{"compound": "Pb7O7BBr3", "space_group": "C2/c", "system": "at the r²SCAN equilibrium geometry", "method": "G0W0 and the Bethe-Salpeter equation, for the lowest exciton, which may be dark or indirect", "calculated optical gap [eV]": 3.10}
{"compound": "monoclinic HfO2", "system": "at the r²SCAN equilibrium geometry", "method": "r²SCAN with independent particles and HSE06's gap, where absorption reaches 1 per μm", "remark": "by direct transitions alone, 0.09 eV above the indirect gap", "calculated optical gap [eV]": 5.78, "experiment": "band gap = 5.8 eV (monoclinic)"}
{"compound": "SrHI3O9", "space_group": "P21/c", "system": "at the r²SCAN equilibrium geometry", "method": "r²SCAN with independent particles and HSE06's gap, where absorption reaches 1 per μm", "calculated optical gap [eV]": 4.59}